| Crystal | Symmetry | Theory | Remark | Result |
|---|---|---|---|---|
| trigonal ZrTi3Se5Te3 | P3m1, trigonal | LDA | - | unit cell volume (12 atoms) 277.7 Å³ |
| Na2HgI4 | I-4 | r2SCAN | - | unit cell volume (14 atoms) 615.0 Å³ |
| ZrScAuGa | F-43m | PET-OMat-S (machine-learned potential) | - | unit cell volume (16 atoms) 315.6 Å³ |
| tetragonal Cd2SiGeAs4 | I-4, tetragonal | PBEsol | - | unit cell volume 389.3 Å³; number of formula units Z 2 |
| hexagonal Sm2Zn6Ge3 | P-62m, hexagonal | r2SCAN | - | unit cell volume (11 atoms) 200.0 Å³ |
| monoclinic PaV31C31H | C2/m, monoclinic | r2SCAN | - | unit cell volume (128 atoms) 1175 Å³; volume per atom 9.180 Å³ |
| tetragonal La8Ge5Te | I-4, tetragonal | PBEsol | - | unit cell volume (Z = 2) 794.6 Å³ |
| tetragonal Mg2WPd9 | P4/mmm, tetragonal | r2SCAN+SOC | - | unit cell volume (Z = 1) 181.1 Å³ |
| Li4TaIr3O8 | R-3m | PET-OMat-S (machine-learned potential) | - | unit cell volume (hexagonal axes, 48 atoms) 482.3 Å³ |
| WC-type molybdenum phosphide | - | rSCAN | - | unit cell volume (Z = 1) 28.81 Å³; volume per atom 14.41 Å³ |
| orthorhombic Ti3VRh2Pt2 | Fmmm, orthorhombic | MACE-MPA-0 (machine-learned potential) | not the ground state | unit cell volume 479.6 Å³; number of atoms in the cell 32 |
| rhombohedral Ba3W2O9 | R-3c, rhombohedral | MACE-MPA-0 (machine-learned potential) | - | unit cell volume (hexagonal axes, 84 atoms) 1316 Å³ |